{"compound": "BaMgS₃Zn", "space_group": "Cmcm", "method": "r2SCAN+SOC", "valence split off energy [eV]": 0.11, "valence spin splitting [meV]": 0.00, "valence spin splitting coefficient α [eV Å]": 0.00, "conduction spin splitting [meV]": 0.00, "conduction spin splitting coefficient α [eV Å]": 0.00}
{"compound": "FeO₈Se₂Sr", "space_group": "P-1", "method": "r2SCAN+U", "effective density of valence states at 300 K [per cm³]": 1.2e+21, "distance to the next valence band of its spin [eV]": 2.21, "distance to the valence top of the other spin [eV]": 1.32}
{"compound": "DyP₂Se₆Tl", "space_group": "P2₁", "method": "r2SCAN+rVV10", "volume [Å³ per atom]": 25.8}
{"compound": "BaCu₂SnTe₄", "space_group": "P3₁21", "system": "temperature: 600, bands: hse06, carriers: electrons, doping: 19", "method": "phonons at Γ and the response to a field (r2SCAN+rVV10)", "static permittivity, as AMSET was given it": 14.7, "polar phonon's effective energy [meV]": 14}
{"compound": "Ca₄GeN₄", "space_group": "P2₁/c", "system": "substitutional O impurity at the N site (O_N), site 4e at 0.09 0.75 0.51, in the growth that favours it most", "method": "r2SCAN with HSE06 band edges", "formation energy with Fermi level at valence band top (charge +1) [eV]": -0.75, "formation energy with Fermi level at valence band top (charge 0) [eV]": 1.68, "formation energy with Fermi level at valence band top (charge -1) [eV]": 4.48}
{"compound": "CuLa₂Pd₄Si₃", "space_group": "P-4m2", "method": "r²SCAN", "volume [Å³ per atom]": 18.4}
{"compound": "CuLi₂O₈W₂ (12-2)", "space_group": "P-1", "system": "top layer O (out of LiO₄), then LiO₄, CuW₂, LiO₃ (out of LiO₄) and LiO₄", "method": "r²SCAN", "outer atoms move out from slab middle (O) [Å]": 0.11}
{"compound": "Mg₄Sr₅", "space_group": "C2/m", "method": "r²SCAN", "nearest neighbours (Mg–Mg) [Å]": 3.02, "nearest neighbours (Sr–Mg) [Å]": 3.55}
{"compound": "BrClRh₂S₂", "space_group": "Cm", "method": "r2SCAN+rVV10", "electron mass (along c) [m_e]": 0.27, "electron mass (along b) [m_e]": 0.90, "electron mass (normal to the bc plane) [m_e]": 1.7}
{"compound": "B₆CoCr₉", "space_group": "I4/m", "method": "r²SCAN", "elastic constant (C11) [GPa]": 452, "elastic constant (C12) [GPa]": 50.8, "elastic constant (C13) [GPa]": 108, "elastic constant (C33) [GPa]": 420, "elastic constant (C44) [GPa]": 211, "elastic constant (C66) [GPa]": 198}
{"compound": "Au2As", "space_group": "Fm-3m", "method": "HSE06", "density of states within about 0.2 eV of the Fermi level [states/eV per atom]": 0.290, "mean Fermi velocity [10⁵ m/s]": 9.676}
{"compound": "K₄Pu₃Se₈Ti", "space_group": "R-3m", "method": "r2SCAN+rVV10", "field gradient Vzz (Ti) [×10²¹ V/m²]": -7.50, "field gradient's asymmetry (Ti)": 0.00, "quadrupole coupling size (Ti) [MHz]": 44.8, "highest NQR line (Ti) [MHz]": 9.60}
{"compound": "CoCuTiW", "space_group": "Pmmm", "system": "-1% uniaxial strain along [001]", "method": "HISS", "lowest optical phonon at the zone centre (negative if imaginary) [cm⁻¹]": 125.7}
{"compound": "CrSe₈Zr₃", "space_group": "P-3m1", "method": "rev-vdW-DF2", "density of states within about 0.4 eV of the Fermi level [states/eV per atom]": 0.354, "spin polarisation near the Fermi level [%]": 48.82, "largest spin moment on one atom [μB]": 2.612}
{"compound": "BaTiSi3O9", "space_group": "P-6c2", "system": "at 300 K", "method": "r²SCAN", "lattice thermal conductivity (a) [W/(m K)]": 2.5, "lattice thermal conductivity (b) [W/(m K)]": 2.5, "lattice thermal conductivity (c) [W/(m K)]": 4.4}
{"compound": "Ga₂MgSn₂", "space_group": "P4/mbm", "method": "r²SCAN", "colour CIELAB (L*)": 93, "colour CIELAB (a*)": 0.00, "colour CIELAB (b*)": -1, "colour CIELAB (C*)": 1}
{"compound": "Rb2AgBiCl6", "space_group": "I4/m", "system": "Se substituting for Cl (4-fold site), 1 in 18", "method": "PBEsol", "substitution energy [eV]": 2.33}
{"compound": "Cr₄GeS₈ (110)", "space_group": "F-43m", "system": "top layer S (out of CrS₂), then CrS (out of CrS₂) and Cr₂GeS₄", "method": "r²SCAN", "theoretical gap at face [eV]": 0.37}
{"compound": "Fe₅Li₇O₁₂", "space_group": "C2", "method": "r2SCAN+U shifted to the HSE06 gap", "theoretical onset above band gap [eV]": 0.01, "onset of direct absorption at 10 per μm [eV]": 1.79, "direct absorption at 589 nm [per μm]": 16, "efficiency of an ideal solar cell 0.5 μm thick by direct absorption [%]": 28.8}
{"compound": "CrHfSe₄", "space_group": "C2/m", "method": "r2SCAN+rVV10", "magnetisation [T]": 0.20, "spin polarisation at Fermi level [%]": 52}
{"compound": "C₄H₉NO", "space_group": "P2₁/c", "method": "r2SCAN+rVV10", "field gradient Vzz (O) [×10²¹ V/m²]": -13.5, "field gradient's asymmetry (O)": 0.54, "quadrupole coupling size (O) [MHz]": 8.38, "highest NQR line (O) [MHz]": 2.39, "field gradient Vzz (N) [×10²¹ V/m²]": -5.65, "field gradient's asymmetry (N)": 0.35}
{"compound": "Al₃MnRu₄", "space_group": "Pmmm", "method": "r2SCAN+SOC", "spin magnetisation [T]": 0.30}
{"compound": "Al₈Ca₃", "space_group": "Immm", "method": "r²SCAN", "volume [Å³ per atom]": 22.5}
{"compound": "Mg₂MoO₄", "space_group": "P4₁22", "method": "r2SCAN+U", "largest spin moment within a sphere [μB]": 1.08}